PBEsol run on trigonal Cd3Be3S5Se (P3m1) finished: unit cell volume = 235.9 Å³, number of atoms in the cell = 12
RPBE run on PtAu (R-3m) finished: cell volume V (hexagonal axes) = 103.3 Å³, number of formula units Z = 3
PET-OMat-S (machine-learned potential) run on Ni3In2 (P-3m1) finished: volume of the conventional unit cell = 79.79 Å³, number of atoms in the cell = 5, volume per atom = 15.96 Å³
r2SCAN run on tetragonal NaCuZnSnS4 (I-4) finished: unit cell volume = 353.5 Å³, number of atoms in the cell = 16, volume per atom = 22.09 Å³